r²SCAN predicts that Ba2SiO4 (space group P21/m) has a vibrational entropy (50 K) of 22.4 J/(mol K), a vibrational entropy (100 K) of 61.6 J/(mol K), a vibrational entropy (200 K) of 126.7 J/(mol K), a vibrational entropy (298 K) of 175.7 J/(mol K), a vibrational entropy (600 K) of 278.6 J/(mol K) and a vibrational entropy (1000 K) of 363.3 J/(mol K). In the lab, Ba2SiO4 (Pnma) shows a standard entropy of 43.5 cal/(mol K) (298 K).

r²SCAN gives Y2NiZn7 (space group P-4m2) an energy above hull of 65 meV/atom, a cohesive energy of 2.65 eV/atom, a states at Fermi level of 0.56 per eV per atom, an unenhanced Sommerfeld coefficient of 13.1 mJ/(mol K²) and a density of 6.70 g/cm³.